crystal; symmetry; functional; remark; formation enthalpy [eV atom⁻¹]
CaGe2Zn2; I4/mmm, no. 139; r2SCAN; -; -0.4
SrCu2; Fd-3m; WC; doubtful: it includes the strain energy of another functional's geometry; 0.1